Calculated properties

intermetallic VNi₃ in P6₃/mmc was studied in DFT-r2SCAN, where its unit cell volume (Z = 2) equals 86.93 Å³.
Within DFT-PBEsol, intermetallic Sr₂Pd₂Ag in Immm is found to have a conventional cell volume of 236.0 Å³, a number of atoms in the cell of 10 and a volume per atom of 23.60 Å³.
Within DFT-r2SCAN, Bi2Si6O15 in P63/m is found to have a volume of the unit cell (46 atoms) of 641.7 Å³.
cesium nickel iron oxide (Cs₅Ni₂Fe₃O₁₀) in C2 was studied in r²SCAN+U, where its unit cell volume equals 1455 Å³ and its number of formula units Z equals 4.